Q: What does PBEsol, harmonic give for Ir2PtNaO6 (Cmmm)?
A: The PBEsol first phonon gap edge ratio (upper/lower, 1 if gapless) is 1.06, the phonon zero-point energy (ZPE) with the PBEsol functional is 69.9 meV atom⁻¹ and the S_vib (298 K, PBEsol) is 191 J/(mol K).

Task: estimate the PBEsol, harmonic result for Pt7Ni5 (P4/mmm).
Answer: PBEsol first phonon gap edge ratio (upper/lower, 1 if gapless) 1, phonon zero-point energy (ZPE) with the PBEsol functional 28.8 meV atom⁻¹ and S_vib (298 K, PBEsol) 418 J/(mol K)

Task: estimate the PBEsol, harmonic result for Pd2CoLi (P-6m2).
Answer: PBEsol first phonon gap edge ratio (upper/lower, 1 if gapless) 1, phonon zero-point energy (ZPE) with the PBEsol functional 36.9 meV atom⁻¹ and S_vib (298 K, PBEsol) 125.2 J/(mol K)

Task: estimate the PBEsol, harmonic result for zinc-blende GeSi (F-43m).
Answer: PBEsol first phonon gap edge ratio (upper/lower, 1 if gapless) 1.41, phonon zero-point energy (ZPE) with the PBEsol functional 47.6 meV atom⁻¹ and S_vib (298 K, PBEsol) 51.2 J/(mol K)

Task: estimate the PBEsol, harmonic result for RuNbSi2 (Pnma).
Answer: PBEsol first phonon gap edge ratio (upper/lower, 1 if gapless) 1.11, phonon zero-point energy (ZPE) with the PBEsol functional 46.8 meV atom⁻¹ and S_vib (298 K, PBEsol) 97.6 J/(mol K)